* orthorhombic MgCdSn₂O₄ (space group Cmmm): DFT-r2SCAN unit cell volume 224.9 Å³, number of formula units Z 2
* monoclinic InSeS (space group P2₁/c): rev-vdW-DF2 volume of the conventional unit cell 312.6 Å³, number of atoms in the cell 12, volume per atom 26.05 Å³
* CaMo6S8 (space group R-3): r2SCAN+rVV10 unit cell volume (hexagonal axes, Z = 3) 825.3 Å³, volume per atom 18.34 Å³
* monoclinic Ca₃Mg₂Ag₄ (space group C2/m): DFT-r2SCAN unit cell volume 450.0 Å³, number of atoms in the cell 18
* rhombohedral SnBiSe₃ (space group R-3): HSE06+D3 volume of the conventional unit cell (hexagonal axes, 30 atoms) 894.9 Å³, volume per atom 29.83 Å³
* tetragonal MgTaPt₂ (space group P4/mmm): DFT (LDA) unit-cell volume 61.10 Å³, number of atoms in the cell 4, volume per atom 15.28 Å³
* BaSrTi2O6 (space group R3m): DFT-PBEsol cell volume (hexagonal axes, 30 atoms) 370.5 Å³
* SrCdAsCl (space group Pmm2): DFT-PBEsol cell volume V 103.3 Å³, number of atoms in the cell 4
* orthorhombic Hf₃Co₂Ru₂Si₅ (space group Pmm2): DFT-PBEsol volume of the conventional unit cell 189.4 Å³, number of atoms in the cell 12
* monoclinic ScIn₂AlGaN₅ (space group Cm): DFT (LDA) cell volume V 260.0 Å³, number of formula units Z 2
* hexagonal Mg₃Pt₃Au₂Be (space group P-62m): DFT-r2SCAN volume of the conventional unit cell (9 atoms) 137.8 Å³
* tetragonal Hf₄ZrMn₅ (space group P4/mmm): PET-OMat-S (machine-learned potential) volume of the conventional unit cell 160.1 Å³, number of formula units Z 1